Simulation summary

Crystal, Symmetry, System, Functional, Remark, Result, experiment
cesium hexafluorohafnate (Cs2HfF6), P-3m1, point defect F_i, r2SCAN with HSE06 band edges, further charges may be stable, "PL FWHM (300 K, electron capture, initial charge 0) 0.98 eV", -
"P-3m1 CaCd2P2(0001) on F-43m InP(111)A, fit 2", -, -, r2SCAN+rVV10, -, work of separation 1.11 J/m²; shortest film–substrate distance 2.51 Å; potential step due to the interface dipole -0.786 eV, -
MgBeTe2, P-4m2, -, r2SCAN+rVV10, -, minimum beryllium–tellurium bond distance d_min 2.50 Å; minimum magnesium–tellurium bond distance d_min 2.75 Å, -
Tl2Nb3Br9, C2/m, -, r2SCAN+rVV10, -, shear elastic modulus 7.1 GPa; Young's modulus E 19.1 GPa; transverse contraction ratio 0.35; mass density 5.82 g/cc; inverse volume compressibility 21.0 GPa; universal anisotropic index 3.3, -
"SiYAlOxNy glass (Si:Y:Al = 81:14:5, O:N = 81:19)", -, -, r2SCAN+rVV10, a learned potential made the glass; this method failed its lab check; its conductivities tend to be low, Allen-Feldman thermal conductivity at 100 K 0.401 W/m-K; Allen-Feldman thermal conductivity at 150 K 0.577 W/m-K; Allen-Feldman thermal conductivity at 200 K 0.704 W/m-K; Allen-Feldman thermal conductivity at 250 K 0.797 W/m-K; Allen-Feldman thermal conductivity at 400 K 0.966 W/m-K; Allen-Feldman thermal conductivity at 500 K 1.03 W/m-K, -
LiHf4InC2, P-6m2, -, SevenNet-0 (machine-learned potential), without LO-TO splitting, top zone-centre optical mode 510 1/cm, -
NiRh3Ga2(0001) surface, P-3m1, "Rh termination above Ga and, on the other side, Ga termination above Rh", r²SCAN, -, surface energy γ̄ (mean of top and bottom surfaces) 2.06 J/m²; azimuthally averaged mean surface stress (tensile > 0) 2.1 N/m, -
K2NaNpO4, P2/m, -, r2SCAN shifted to the HSE06 gap, -, n(589 nm) at 54° from c 1.71; 589 nm refractive index along an indicatrix axis inclined at 36° to a 1.88; b-axis refractive index at 589 nm 1.98, -
Y2Pd5Sn2, P4/mmm, -, r²SCAN, -, product of resistivity and electron mean free path along the least favourable axis 36.3 ×10⁻¹⁶ Ω m², -
Sc4RhIr2, R-3m, -, r²SCAN, -, bulk modulus B 132 GPa, -
copper aluminum telluride (CuAlTe2), I-42d, -2.25% axial strain in the [001] direction, PBEsol+D3, -, computed bandgap 1.0 eV, unstrained CuAlTe2 (I-42d): band gap = 2.06 eV (approximate)
MgSiTeO6, P-31c, -, r²SCAN, -, "aa component of the lattice thermal conductivity tensor at 300 K (BTE with r2SCAN force constants) 20.04 W/m-K; κ_L along b at 300 K (r2SCAN, phonon BTE) 20.04 W/m-K; c-axis κ_lat at 300 K from first-principles Boltzmann transport (r²SCAN) 7.72 W/m-K; phonon mean free path at 50% cumulative lattice thermal conductivity at 300 K (BTE, r2SCAN) 59.0 nm; isotope-pure κ_ph at T = 300 K, averaged over directions (BTE, r2SCAN) 16.36 W/m-K; four-phonon contribution to the total scattering rate of heat-carrying phonons at 300 K (BTE, r2SCAN) 3.8 %", -
Cs4CuSb2Br12, C2/m, -, r2SCAN+rVV10, -, density of states at the Fermi level with spin-orbit coupling 0.14 per eV per atom, -
InSnCl3, R-3, -, r2SCAN+rVV10, -, Cl 3p PDOS per atom integrated over occupied states 5.4; occupied Cl 3p band centre relative to the VBM -2.96 eV, -
molybdenum difluoride dioxide (MoO2F2), Pmc2_1, -, r2SCAN+rVV10, -, average QTAIM charge of Mo 2.96 e; average QTAIM charge of O -0.91 e; average QTAIM charge of F -0.57 e, -
CaYAu2, Amm2, -, r²SCAN, -, g(E_F) 0.51 per eV per atom, -